Computed values

Crystal & Space group & Case & Functional & Result \\
\hline
RhCu2In & #123 & substitutional Ag on the Rh site (Ag_Rh), substitution level 1/8 & HSE06 & density of states N(E) averaged over approximately EF ± 0.4 eV 0.224 states/eV per atom \\
TiPt3Si3Ge & Pm & - & r²SCAN+SOC & density of states N(E) averaged over approximately EF ± 0.4 eV 0.462 states/eV per atom \\
Sc5Sb4Bi & #71 & neutral Sc vacancy (V_Sc) (site 1 of 3), 30-site supercell & PBEsol & density of states N(E) averaged over approximately EF ± 0.4 eV 0.373 states/eV per atom \\
Fe2CrMn & #71 & - & PBEsol & density of states N(E) averaged over approximately EF ± 0.4 eV 1.179 states/eV per atom; spin polarization near EF 42.82 %; G_VRH 95.05 GPa; isotropic Young's modulus in the Voigt–Reuss–Hill (VRH) scheme 252.8 GPa; max. atomic spin moment ms 2.162 μ_B; Poisson's ratio from the Hill-averaged bulk and shear moduli 0.330 \\